Computed values

EAM (force field) predicts that tetragonal Fe2CoPd [P4/mmm, no. 123] has a unit cell volume (4 atoms) of 49.50 Å³.
DFT (PBE) predicts that TaNO [C2/m] has a unit cell volume (Z = 8) of 330.1 Å³.
PET-OMat-S (machine-learned potential) gives Ga4AlP5 [Imm2] a unit cell volume of 417.4 Å³ and a number of atoms in the cell of 20.
rev-vdW-DF2 gives trigonal WMoS4 [P-3m1, no. 164] a unit cell volume of 214.9 Å³ and a number of formula units Z of 2.
r2SCAN+D3(BJ)-ATM gives orthorhombic TaWMo2P4 [Pmm2, no. 25] a unit cell volume (8 atoms) of 117.1 Å³.
r2SCAN+SOC predicts that tetragonal Rb3TlCl4 [I4/mmm, no. 139] has a unit cell volume of 564.1 Å³ and a number of atoms in the cell of 16.
HSE06 hybrid DFT predicts that Dy2MoO6 [C2/c] has a unit cell volume (Z = 8) of 915.1 Å³.
MACE-MPA-0 (machine-learned potential) gives rhombohedral Cu2BiCl [R3m, no. 160] a unit cell volume (hexagonal axes, Z = 3) of 266.6 Å³.